First-principles data

When ZrMoO4 (space group I41/amd) is calculated with spin-polarised G₀W₀@HSE06 (with r2SCAN+U's spin-orbit coupling added), the conduction-band-edge exchange splitting ΔEex (G₀W₀/HSE06 + SOC) is 0.28 eV, the G0W0(HSE06) quasiparticle gap including SOC is 3.19 eV and the energy of the lowest unoccupied d state above the CBM (G0W0 on HSE06, with SOC) is 0.00 eV.